DFT results

r2SCAN predicts that ZnN₂ (space group C2/m) (on the lattice of HgN2) (remark: doubtful) has an average of the 10 shortest interatomic distances from the Zn site of 3.562 Å.